1. Rh (Fm-3m): r²SCAN+rVV10 cell volume V (4 atoms) 54.64 Å³